DFT results

Calculations on tetragonal ThGeO4 (I41/a) (temperature: 600) with Boltzmann equation in r²SCAN yield a mean lattice thermal conductivity in r2SCAN at 600 K of 4.4 W/(m K), a lattice thermal conductivity in its worst direction at 600 K by the Boltzmann equation in r2SCAN of 3.88 W/(m K), a ratio of the best direction's lattice thermal conductivity to the worst's at 600 K by the Boltzmann equation in r2SCAN of 1.19, a mean width of the phonons, as a share of their frequency, at 600 K by the Boltzmann equation in r2SCAN of 2.8 % and a share of the lattice thermal conductivity that is tunnelling between modes at 600 K by the Boltzmann equation in r2SCAN of 10 %.